Computed values

We ran PET-OMat-S (machine-learned potential) on Nb$_2$WCo$_4$Pt (Pmmm, #47) (remark: without LO-TO splitting) and found that its highest-frequency Γ mode without LO–TO splitting is 228 cm^-1.
When BaSrCu$_4$ (P6/mmm, #191) is calculated with GGA-PBEsol (remark: without LO-TO splitting), the highest-frequency Γ mode without LO–TO splitting is 183 cm^-1.
When garnet-type Ca$_3$In$_2$Si$_3$O$_{12}$ is calculated with r²SCAN (remark: without LO-TO splitting), the highest-frequency Γ mode without LO–TO splitting is 984 cm^-1.
We ran GGA-PBEsol on ZnAlGaSe$_2$Te$_2$ (C2, #5) (remark: without LO-TO splitting) and found that its highest-frequency Γ mode without LO–TO splitting is 336 cm^-1.
We ran GGA-PBEsol on Ti3CoIr2Al6 (Cmmm) (remark: without LO-TO splitting) and found that its highest-frequency Γ mode without LO–TO splitting is 378 cm^-1.
We ran r²SCAN on ZnTiO$_3$ (Cmc2$_1$, #36) (remark: without LO-TO splitting) and found that its highest-frequency Γ mode without LO–TO splitting is 774 cm^-1.
When HgZnSSe (P6$_3$mc, #186) is calculated with LDA (remark: without LO-TO splitting), the highest-frequency Γ mode without LO–TO splitting is 343 cm^-1.
When Al$_2$TeSe$_4$ (I4/m, #87) ((001) in-plane biaxial strain of +1%) is calculated with GGA-PBEsol (remark: without LO-TO splitting), the highest-frequency Γ mode without LO–TO splitting is 404 cm^-1.
When C9H14AgN5S3 (P6_3/m) is calculated with r2SCAN+rVV10 (remark: without LO-TO splitting), the highest-frequency Γ mode without LO–TO splitting is 3290 cm^-1.
When TiTa7 (P4/mmm) is calculated with r²SCAN (remark: without LO-TO splitting), the highest-frequency Γ mode without LO–TO splitting is 209 cm^-1.
When BaFe(AsO$_4$)$_2$ (C2/m, #12) is calculated with r2SCAN+U (remark: without LO-TO splitting), the highest-frequency Γ mode without LO–TO splitting is 888 cm^-1.
We ran GFN1-xTB (tight binding) on In$_4$AlN$_5$ (I$\bar{4}$m2, #119) (remark: without LO-TO splitting) and found that its highest-frequency Γ mode without LO–TO splitting is 459 cm^-1.
We ran r²SCAN on Ag$_2$MnS$_3$ (Cc, #9) (remark: without LO-TO splitting) and found that its highest-frequency Γ mode without LO–TO splitting is 372 cm^-1.
We ran HSE06 on Pb4CGe3 (P-4m2) (+3% biaxial strain in the (001) plane) (remark: without LO-TO splitting) and found that its highest-frequency Γ mode without LO–TO splitting is 379 cm^-1.
We ran r²SCAN on In$_3$Al$_3$NP$_5$ (P3m1, #156) (under 4.5 GPa pressure) (remark: without LO-TO splitting) and found that its highest-frequency Γ mode without LO–TO splitting is 548 cm^-1.
When CdAl$_2$SeS$_3$ (P1, #1) is calculated with r²SCAN (remark: without LO-TO splitting), the highest-frequency Γ mode without LO–TO splitting is 443 cm^-1.
We ran HSE06 on NiAs-type IrSn (remark: without LO-TO splitting) and found that its highest-frequency Γ mode without LO–TO splitting is 175 cm^-1.
We ran PET-OMat-S (machine-learned potential) on CuAgHgSnSe$_2$Te$_2$ (C2, #5) ((010) in-plane biaxial strain of +1.6%) (remark: without LO-TO splitting) and found that its highest-frequency Γ mode without LO–TO splitting is 188 cm^-1.
When LaCrIrO$_6$ (P$\bar{3}$1c, #163) is calculated with r2SCAN+U (remark: without LO-TO splitting), the highest-frequency Γ mode without LO–TO splitting is 712 cm^-1.
When MnGa$_2$O$_4$ (Fd$\bar{3}$m, #227) is calculated with PBEsol+U (remark: without LO-TO splitting), the highest-frequency Γ mode without LO–TO splitting is 682 cm^-1.
When SnGe$_2$SiO$_8$ (Cmmm, #65) is calculated with rigid-ion Morse (force field) (remark: without LO-TO splitting), the highest-frequency Γ mode without LO–TO splitting is 969 cm^-1.
When Sc$_3$GaO$_6$ (R$\bar{3}$, #148) is calculated with r²SCAN (remark: without LO-TO splitting), the highest-frequency Γ mode without LO–TO splitting is 693 cm^-1.
When NbNi2 (P6/mmm) is calculated with GGA-PBEsol (remark: without LO-TO splitting), the highest-frequency Γ mode without LO–TO splitting is 279 cm^-1.
When LaAgSn (F$\bar{4}$3m, #216) is calculated with r²SCAN (remark: without LO-TO splitting), the highest-frequency Γ mode without LO–TO splitting is 133 cm^-1.
We ran r²SCAN on KEuMo2O8 (P-1) (remark: without LO-TO splitting) and found that its highest-frequency Γ mode without LO–TO splitting is 970 cm^-1.
We ran LDA+SOC on FrAsN$_2$ (Fd$\bar{3}$m, #227) (remark: without LO-TO splitting) and found that its highest-frequency Γ mode without LO–TO splitting is 1088 cm^-1.
When Ba$_2$TlTaO$_6$ (Fm$\bar{3}$m, #225) (ε_[001] = -0.8%, uniaxial) is calculated with PET-OMat-S (machine-learned potential) (remark: without LO-TO splitting), the highest-frequency Γ mode without LO–TO splitting is 771 cm^-1.
We ran GGA-PBEsol on HgCd$_2$Te$_3$ (Pmn2$_1$, #31) (remark: without LO-TO splitting) and found that its highest-frequency Γ mode without LO–TO splitting is 152 cm^-1.
We ran MACE-MPA-0 (machine-learned potential) on Mg4Bi2O (I4/mmm) (remark: without LO-TO splitting) and found that its highest-frequency Γ mode without LO–TO splitting is 384 cm^-1.
When Sr$_2$AlRuO$_6$ (Fm$\bar{3}$m, #225) is calculated with r²SCAN (remark: without LO-TO splitting), the highest-frequency Γ mode without LO–TO splitting is 820 cm^-1.
We ran PET-OMAD-S (machine-learned potential) on NaLaSrSSe2 (Cmcm) (fixed SrLaAgSSe2 cell) (remark: without LO-TO splitting) and found that its highest-frequency Γ mode without LO–TO splitting is 302 cm^-1.
We ran HSE06 on BaSr$_2$NiO$_4$ (C2/c, #15) (remark: without LO-TO splitting) and found that its highest-frequency Γ mode without LO–TO splitting is 625 cm^-1.